First-principles data

[r2SCAN+rVV10] AlBN2 in No. 25, external pressure of 2 GPa: a = 2.746 Å, unit-cell parameter b = 5.988 Å, lattice parameter c = 4.987 Å, density = 2.666 g/cm³, mean nearest-neighbour distance = 1.531 Å, shortest center-to-vertex distance in the Al coordination polyhedron = 1.723 Å
[PBEsol] scheelite-type calcium molybdate: frequency of the lowest Γ-point optical mode (negative values denote imaginary frequencies) = 104.6 cm-1